Calculations on PtAu3 intermetallic [P-6m2, No. 187] with DFT (PBEsol) yield a cell volume V (Z = 1) of 65.92 Å³ and a volume per atom of 16.48 Å³. With AM05, we obtain for Cd3STe2 [Imm2] a cell volume (12 atoms) of 368.7 Å³. With r2SCAN+D4, we obtain for MgCd2Hg2S5 [I-4m2] a unit cell volume of 495.5 Å³ and a number of atoms in the cell of 20. With DFT-LDA, we obtain for A15 V3Sb [Pm-3n] a cell volume V (8 atoms) of 113.0 Å³. With DFT (PBEsol), we obtain for AgBS3 [P21/c, No. 14] a volume of the unit cell (20 atoms) of 379.0 Å³. Calculations on vacancy-ordered double perovskite PdK2Cl6 with vdW-DF-cx yield a unit cell volume of 910.4 Å³, a number of formula units Z of 4 and a volume per atom of 25.29 Å³. Calculations on Li2CoRhO4 [Imma] with r2SCAN+U yield a volume of the conventional unit cell of 280.0 Å³ and a number of atoms in the cell of 32. With HSE06 hybrid DFT, we obtain for Ta2Ru5 [R-3m] a cell volume V (hexagonal axes) of 307.2 Å³ and a number of atoms in the cell of 21. With DFT (PBE), we obtain for gallium indium antimonide (GaInSb2) [P3m1, No. 156] a unit cell volume of 133.0 Å³ and a number of formula units Z of 1. Calculations on LaScGa2 intermetallic [Fm-3m, No. 225] with r2SCAN meta-GGA yield a cell volume (Z = 4) of 365.0 Å³. Calculations on lead gold zinc phosphide (Pb3Au2Zn2P4) [P-3m1, No. 164] with DFT (PBEsol) yield a cell volume (Z = 1) of 232.4 Å³. Calculations on copper indium gallium selenide (Cu3In2GaSe6) [C2, No. 5] with r2SCAN meta-GGA yield a unit cell volume (Z = 4) of 1134 Å³ and a volume per atom of 23.62 Å³. Calculations on PbZnSSe [P3m1] with PET-MAD-S 1.6 (machine-learned potential) yield a cell volume (12 atoms) of 339.5 Å³. Calculations on NiCoSi2As2 [R3m, No. 160] with DFT (PBE) yield a unit-cell volume (hexagonal axes) of 267.5 Å³ and a number of formula units Z of 3. With HISS, we obtain for Au3Ag3In2 intermetallic [Pmmm, No. 47] a conventional cell volume (Z = 1) of 147.5 Å³. With r2SCAN+rVV10, we obtain for CdBaGeS4 [Ama2, No. 40] a cell volume V of 738.4 Å³ and a number of atoms in the cell of 28. Calculations on Ga4P3Bi [P-43m, No. 215] with DFT-LDA yield a conventional cell volume of 179.0 Å³ and a number of atoms in the cell of 8. With r2SCAN meta-GGA, we obtain for perovskite SnSrO3 [Pnma, No. 62] a volume of the conventional unit cell (20 atoms) of 265.2 Å³. Calculations on PtP2 [Pnnm] with r2SCAN meta-GGA yield a unit cell volume of 96.36 Å³, a number of atoms in the cell of 6 and a volume per atom of 16.06 Å³. With vdW-DF3-opt2, we obtain for PbGe3Te4 [R3m, No. 160] a conventional cell volume (hexagonal axes) of 697.9 Å³ and a number of formula units Z of 3. With SevenNet-l3i5 (machine-learned potential), we obtain for manganese aluminum silicide (MnAlSi) [P4/nmm, No. 129] (remark: doubtful: it relaxed to a cell whose proportions differ from the given one's by over 8%) a unit cell volume of 84.24 Å³ and a number of atoms in the cell of 6. Calculations on NiCu3Ga2 intermetallic [P-3m1, No. 164] with DFT (PBEsol) yield a volume of the conventional unit cell (6 atoms) of 74.66 Å³. Calculations on SmPtSn [Pnma] with r2SCAN meta-GGA yield a unit cell volume of 271.1 Å³ and a number of formula units Z of 4. Calculations on indium aluminum selenide (InAl3Se5) [R32, No. 155] with HSEsol yield a unit-cell volume (hexagonal axes) of 2811 Å³ and a number of atoms in the cell of 108. Calculations on takedaite (Ca3B2O6) with r2SCAN meta-GGA yield a volume of the conventional unit cell (hexagonal axes, Z = 6) of 758.3 Å³. With DFT (PBEsol), we obtain for bismuth thallium fluoride (BiTlF6) [R-3, No. 148] a unit cell volume (hexagonal axes, 24 atoms) of 464.6 Å³. With DFT (PBEsol), we obtain for sodium actinium lead sulfide (NaAcPb2S4) [Fmmm, No. 69] a unit cell volume of 829.5 Å³ and a number of formula units Z of 4. Calculations on CoSn intermetallic [Pm-3m, No. 221] with HSE06 hybrid DFT yield a cell volume V of 31.17 Å³ and a number of formula units Z of 1. Calculations on RbSrGaP2O8 [C222, No. 21] with r2SCAN meta-GGA yield a unit-cell volume of 945.9 Å³ and a number of atoms in the cell of 52. With DFT-LDA, we obtain for SrLaAgCu intermetallic [F-43m, No. 216] a unit cell volume of 389.5 Å³ and a number of atoms in the cell of 16. Calculations on MgTe [I4/m] with DFT (PBEsol) yield a conventional cell volume of 494.9 Å³ and a number of formula units Z of 8. With PET-OMAD-S (machine-learned potential), we obtain for Nb3Ru2Mo2 intermetallic [R-3m, No. 166] a conventional cell volume (hexagonal axes, Z = 3) of 327.5 Å³ and a volume per atom of 15.59 Å³.